Calculated properties

Within r2SCAN, CdCuDy (P-62m, no. 189) is found to have a volume of 20.4 Å³ per atom. Within r2SCAN, PdFeHf2 (P4/mmm, no. 123) is found to have a Hf-projected spin moment magnitude from a calculation with spin-orbit coupling of 0.23 Bohr magnetons and a Fe-projected spin moment magnitude from a calculation with spin-orbit coupling of 1.73 Bohr magnetons. Within PBEsol, Mg2Cd2SSe3 (P3m1, no. 156) is found to have a θ_D^el of 213.1 K. Pd7Y (Fm-3m, no. 225) was studied in r2SCAN, where its reflectivity (450 nm) equals 51 %, its reflectivity (550 nm) equals 54 %, its reflectivity (633 nm) equals 58 % and its reflectivity (650 nm) equals 60 %. A N substitutional on O (N(O)) in NaKO (P4/nmm, no. 129) was studied in r2SCAN+rVV10, against HSE06's band edges, where its distance of the deepest charge transition level from the closer band edge equals 1.10 eV, its E_C − E_D equals 2.96 eV and its depth of the impurity acceptor level above the top of the valence band equals 2.85 eV. CoNiCaF6 (P4_2nm, no. 102) (T = 300 K) was studied in r2SCAN+U, where its 3rd-order/2nd-order force ratio in percent for thermal displacements with classical statistics equals 23, its percent 4-phonon contribution to τ⁻¹ of heat-carrying phonons equals 21 and its coherence contribution to lattice thermal conductivity in percent equals 18. Within r2SCAN+U shifted to the HSE06 gap, MnLi3TeO6 (C2, no. 5) is found to have a RI (long-wavelength limit) of 1.86, an electronic contribution to the dielectric constant of 3.44, a refractive index at a wavelength of 589 nm of 1.89, an optical anisotropy Δn in the long-wavelength limit of 0.178, a Δn at 589 nm of 0.199 and a V_d of 32. Sn2Zn2SrBa (P-3m1, no. 164) (under biaxial strain of -0.8% in the (0001) plane) was studied in MACE-MPA-0 (machine-learned potential), where its E_strain equals 0.861 meV atom⁻¹ and its average in-plane stress (tensile positive) equals -0.574 GPa. Within PBEsol+DMFT, Zn2MnO3 (P-3m1) is found to have a max. long-lived d moment (PM state) of 4.842 Bohr magnetons and a maximum instantaneous local moment of a d shell of 4.857 Bohr magnetons. Within r2SCAN+rVV10 with HSE06 band edges, a Sn substitutional on In (Sn(In)) in In2Se3 (Cc, no. 9) (Wyckoff site 4a, x = 0.03, y = 0.26, z = 0.5) is found to have a number of unpaired spins in charge state +1 of 0.00, a number of unpaired spins in charge state 0 of 1 and a number of unpaired spins in charge state -1 of 0.00. VTiCrS4 (Cm, no. 8) was studied in r2SCAN, where its crystallographic density D_x equals 3.88 g/cc, its formation energy ΔE_cp relative to the most competing phases equals 32 meV atom⁻¹ and its cohesive energy (E_coh) equals 4.85 eV per atom. ReMgPb2O6 (Fm-3m, no. 225) was studied in r2SCAN, where its ħω_p equals 2.33 eV, its v_F,rms equals 2.79 ×10⁵ m/s, its ρ_0λ product equals 27.1 ×10⁻¹⁶ Ω m² and its spin polarization of the current equals 100 %. Within optB88-vdW, a Pt3Co(11-20) slab (R-3m, no. 166) (5.4 Å thick) is found to have an electronic DOS in a window of about ±0.2 eV centered on the Fermi energy of 1.450 states/eV per atom, a spin polarization P close to the Fermi level of -20.85 % and a maximum atom-resolved spin moment of 2.091 Bohr magnetons. Within r2SCAN+rVV10, Bi2Au4Sr3 (C2/m, no. 12) is found to have a 5d orbital population per Au atom (occupied states) of 9.8, a DOS-weighted average of E − E_F over occupied Au 5d states of -4.20 eV, a 6s orbital population per Bi atom (occupied states) of 1.8, a DOS-weighted average of E − E_F over occupied Bi 6s states of -10.86 eV, a 6p orbital population per Bi atom (occupied states) of 4.3 and a DOS-weighted average of E − E_F over occupied Bi 6p states of -2.16 eV. Within r2SCAN, RuNiScY (F-43m, no. 216) is found to have a volume of 17.7 Å³ per atom. Within r2SCAN, Mo2MnFe3 (P63/mmc) is found to have a volume of 13.0 Å³ per atom. Within TASK, TiLi3NaS4 (P-43m, no. 215) is found to have a conduction-band effective mass of 2.65 mₑ. Within r2SCAN+rVV10, YbSr2S3 (P-3m1, no. 164) is found to have a C_abs/V of a small sphere in water (400–700 nm) of 3.1 μm²/μm³ and a C_abs/V of a small sphere in water (700–1350 nm) of 4.3 μm²/μm³. Within r2SCAN+rVV10, Sn-119 Mossbauer data on C8H17Cl4N3O4Sn (Ima2, no. 46) is found to have a Sn Mössbauer shift δ (w.r.t. CaSnO3 or SnO2) of 0.52 mm/s, a Sn quadrupole splitting of 0.20 mm/s, an EFG V_zz (Sn) of -2.34 ×10²¹ V/m² and an EFG asymmetry (Sn) of 0.51. Ba4SiAs4 (P-43n, no. 218) (T = 600 K) was studied in r2SCAN+rVV10, where its Λ_median of heat-carrying phonons equals 35 nm, its median v_g (heat carriers) equals 1.9 km s⁻¹ and its median relaxation time τ of the heat carriers equals 14 ps. Within r2SCAN, K3CmV2O8 (P2_1/m, no. 11) is found to have an E above hull of 0.0 meV atom⁻¹, a cohesive energy (E_coh) of 5.50 eV per atom, a crystallographic density D_x of 4.49 g/cc, a M_tot of 0.00 μB per formula unit and a SOC-corrected formation energy of -2.748 eV per atom. Within r2SCAN, V2ZrCaO8 (I-4m2, no. 119) (T = 300 K) is found to have a phonon thermal conductivity of 5.7 W/(m K), a κ_L (isotopically pure) of 5.8 W/(m K), a lattice thermal conductivity including grain-boundary scattering (100 nm grains) of 4.6 W/(m K), a phonon thermal diffusivity of 2.4 mm²/s, a heat capacity at constant volume (C_v) of 2.42 MJ/(m³ K) and an anharmonic phonon linewidth as a percentage of phonon frequency (weighted by heat capacity) of 2.6. ZnLiKO2 (C2/m, no. 12) was studied in HSE06, where its computed lowest direct bandgap equals 3.90 eV, its crystallographic density D_x equals 3.70 g/cc and its formation energy ΔE_cp relative to the most competing phases equals -23 meV atom⁻¹. Within r2SCAN, InAu2Sc (Fm-3m, no. 225) is found to have a shear modulus of 25.3 GPa and a Young's modulus of 71 GPa.